monoclinic Ag1 La1 Sn2 Te4 (#10)
functional: r2SCAN+rVV10
energy separation between the two highest valence bands: 0.58 eV

rhombohedral Cl8 Cs6 Zn1 (#148)
functional: r2SCAN+rVV10
energy separation between the two highest valence bands: 0.00 eV

monoclinic O6 Os1 Sr2 (#14)
functional: r²SCAN
energy separation between the two highest valence bands: 0.00 eV

Cs5RbCl6 (C2/m)
functional: r2SCAN+rVV10
energy separation between the two highest valence bands: 0.00 eV

monoclinic Cl8 Sr3 Tl2 (#12)
functional: r2SCAN+rVV10
energy separation between the two highest valence bands: 0.09 eV

Mg3HgCl8 (R-3m)
functional: r2SCAN+rVV10
energy separation between the two highest valence bands: 0.00 eV

trigonal lithium hexahydroxyplatinate (#147)
functional: r2SCAN+rVV10
energy separation between the two highest valence bands: 0.17 eV

hexagonal Ca3Ge(SO4)2(OH)6·3H2O (#194)
functional: r²SCAN
energy separation between the two highest valence bands: 0.00 eV

CsK2Na3Br6 (C2/m)
functional: r2SCAN+rVV10
energy separation between the two highest valence bands: 0.00 eV

monoclinic Cl1 Cs6 F2 H3 (#12)
functional: r2SCAN+rVV10
energy separation between the two highest valence bands: 0.00 eV

triclinic Ca1 O7 Ti2 Zr1 (#2)
functional: r²SCAN
energy separation between the two highest valence bands: 0.01 eV

monoclinic NH4Sm(C2O4)(SO4)·H2O (#14)
functional: r2SCAN+rVV10
energy separation between the two highest valence bands: 0.00 eV

LiBiMgF6 (P-31c)
functional: r²SCAN
energy separation between the two highest valence bands: 0.57 eV

cubic As4 Se8 Si1 (#216)
functional: r2SCAN+rVV10
energy separation between the two highest valence bands: 0.00 eV

rhombohedral Li1 Se2 Y1 (#166)
functional: r²SCAN
energy separation between the two highest valence bands: 0.04 eV

Hg3In2S6 (R3)
functional: r2SCAN+rVV10
energy separation between the two highest valence bands: 0.00 eV

Ac2SeS2 (P-3m1)
functional: r2SCAN+rVV10
energy separation between the two highest valence bands: 0.41 eV

rhombohedral Sc1 Se6 Y3 (#148)
functional: r2SCAN+rVV10
energy separation between the two highest valence bands: 0.00 eV

orthorhombic La3 Te6 Y1 (#58)
functional: r2SCAN+rVV10
energy separation between the two highest valence bands: 0.08 eV

rhombohedral B1 H6 Li2 N1 (#148)
functional: r²SCAN
energy separation between the two highest valence bands: 0.00 eV

Ba4Hf3O10 (I4/mmm)
functional: r²SCAN
energy separation between the two highest valence bands: 0.00 eV

trigonal K1 La1 Mo2 O8 (#164)
functional: r²SCAN
energy separation between the two highest valence bands: 0.00 eV

tetragonal Al1 Ga1 Mg1 Te4 (#82)
functional: r2SCAN+rVV10
energy separation between the two highest valence bands: 0.00 eV

monoclinic Ag1 La1 Se2 (#9)
functional: r2SCAN+rVV10
energy separation between the two highest valence bands: 0.14 eV